Task: estimate the r²SCAN+U result for orthorhombic Cs2TiF5 (Pmmm).
Answer: mean-field transition temperature TMF 30 K, Curie-Weiss temperature θCW -30 K, magnon bandwidth 16 meV and spin-wave velocity along the fastest direction 9.7 km/s

Task: estimate the DFT-LDA result for cubic Cr3Co (Pm-3n).
Answer: near-Fermi-level density of states (DOS, window half-width ≈ 0.2 eV) 1.655 states/eV per atom, spin polarisation of the electronic states near the Fermi level -3.14 % and maximum site-projected spin moment 0.322 Bohr magnetons

Task: estimate the r²SCAN+U+rVV10 result for cubic Na6VBr6Cl2 (Fm-3m).
Answer: effective mass of electrons 2.40 mₑ

Task: estimate the r²SCAN with HSE06's shift result for amorphous Si20Sb6Se74 (remark: a learned potential made the glass; this method failed a lab check: Tauc gap, between like materials).
Answer: calculated band gap energy by the Tauc method 1.779 eV